Simulation summary

We ran r²SCAN on Ce₃CI₅ [P1̄] and found that its energy above the convex hull is 0.0 meV atom⁻¹, its energy of cohesion is 4.34 eV per atom, its mass density is 5.14 g/cm^3 and its SOC-corrected formation energy is -1.455 eV per atom.

We ran r²SCAN on GeSi [P6̄m2] and found that its energy above the convex hull is 24 meV atom⁻¹, its energy of cohesion is 4.25 eV per atom and its mass density is 3.92 g/cm^3.

When CuRb₂Br₅ [I4mm] is calculated with r2SCAN+rVV10, the energy above the convex hull is 33 meV atom⁻¹, the energy of cohesion is 2.80 eV per atom and the mass density is 4.04 g/cm^3.

We ran r2SCAN+U on VBa₂O₄ [I4/mmm] and found that its energy above the convex hull is 21 meV atom⁻¹ and its mass density is 6.09 g/cm^3.

We ran r2SCAN+U on FeCaP₄O₁₂ [C2/c] and found that its energy above the convex hull is 0.0 meV atom⁻¹ and its mass density is 2.92 g/cm^3.

We ran r²SCAN on BaZnS₂O₈ [P3̄] and found that its energy above the convex hull is 9 meV atom⁻¹, its energy of cohesion is 4.68 eV per atom and its mass density is 4.10 g/cm^3.

We ran r²SCAN on Ra2InRuO6 [Fm-3m] and found that its energy above the convex hull is 0.0 meV atom⁻¹, its energy of cohesion is 4.99 eV per atom, its mass density is 8.83 g/cm^3 and its SOC-corrected formation energy is -2.125 eV per atom.

We ran r²SCAN on Hf₃Ag₂OF₁₂ [R3̄m] and found that its energy above the convex hull is 0.0 meV atom⁻¹, its energy of cohesion is 5.56 eV per atom, its mass density is 7.33 g/cm^3 and its SOC-corrected formation energy is -3.434 eV per atom.

We ran r2SCAN+rVV10 on InCsS₂ [C2/c] and found that its energy above the convex hull is 0.0 meV atom⁻¹, its energy of cohesion is 3.61 eV per atom and its mass density is 4.11 g/cm^3.

We ran r2SCAN+rVV10 on Ba4Co2S4I5 [I4/m] and found that its energy above the convex hull is 0.0 meV atom⁻¹, its energy of cohesion is 4.27 eV per atom, its mass density is 4.94 g/cm^3 and its SOC-corrected formation energy is -1.695 eV per atom.

We ran r²SCAN on CuNiSbS4 [Imma] and found that its energy above the convex hull is 25 meV atom⁻¹, its energy of cohesion is 3.62 eV per atom, its mass density is 4.77 g/cm^3 and its SOC-corrected formation energy is -0.347 eV per atom.

We ran r²SCAN on V₂TaCsO₈ [P2₁/m] and found that its energy above the convex hull is 5 meV atom⁻¹, its energy of cohesion is 6.13 eV per atom, its mass density is 4.39 g/cm^3 and its SOC-corrected formation energy is -2.739 eV per atom.